Simulation summary

Q: What does SevenNet-0 (machine-learned potential) give for MnZnSi in #129 (remark: not the ground state)?
A: The unit cell volume (6 atoms) is 83.04 Å³ and the volume per atom is 13.84 Å³.

Task: estimate the EAM (force field) result for PtPd4Ag3Au in #44.
Answer: unit cell volume (18 atoms) 280.5 Å³

Q: What does DFT-r2SCAN give for Al2Se3 in #36?
A: The unit cell volume (Z = 4) is 512.0 Å³ and the volume per atom is 25.60 Å³.

Q: What does r2SCAN+U give for BaFe(BO3)2 in #2?
A: The unit cell volume (10 atoms) is 121.5 Å³ and the volume per atom is 12.15 Å³.

Task: estimate the DFT (LDA) result for ThCr2Si2C in #123.
Answer: unit cell volume 81.54 Å³ and number of atoms in the cell 6

Task: estimate the DFT-PBEsol result for Li2TaNb5O16 in #1.
Answer: unit cell volume 273.9 Å³ and number of formula units Z 1

Q: What does PBE+U give for BaSr3V2O9 in P63/mmc?
A: The unit cell volume (Z = 2) is 475.8 Å³ and the volume per atom is 15.86 Å³.

Task: estimate the DFT-PBE result for LuReO2N2 in #63.
Answer: unit cell volume 379.9 Å³ and number of formula units Z 4

Task: estimate the DFT-r2SCAN result for CuAu in #191.
Answer: unit cell volume (6 atoms) 98.51 Å³

Q: What does DFT-r2SCAN give for Zr2Ni3 in #43?
A: The unit cell volume (40 atoms) is 601.6 Å³.

Task: estimate the DFT-PBE result for rock-salt SrTe in Fm-3m.
Answer: unit cell volume 303.9 Å³, number of atoms in the cell 8 and volume per atom 37.99 Å³

Task: estimate the PBE+D3(BJ) result for In6Ga6S6TeSe5 in #157.
Answer: unit cell volume 617.7 Å³ and number of atoms in the cell 24